{"formula": "Ba2SnBiO6", "sg": "Fm-3m, no. 225", "xc": "MACE-MPA-0 (machine-learned potential)", "minimum optical phonon frequency ω_min at the Γ point (imaginary modes negative) [cm⁻¹]": -108.1}
{"formula": "TlGaCl5F", "sg": "P1, no. 1", "xc": "PET-MAD-S 1.6 (machine-learned potential)", "vt (polycrystal) [km/s]": 1.953, "Debye characteristic temperature from elastic data [K]": 230.5}
{"formula": "PaPtBe", "sg": "P63/mmc", "xc": "r2SCAN", "Pa magnetic moment [Bohr magnetons]": 0.12}
{"formula": "YPd2Al3", "sg": "P6/mmm, no. 191", "case": "under biaxial strain of -1.5% in the (10-10) plane", "xc": "r2SCAN", "electronic DOS in a window of about ±0.2 eV centered on the Fermi energy [states/eV per atom]": 0.395, "E_strain [meV per atom]": 6.764, "average in-plane stress (tensile positive) [GPa]": -4.031}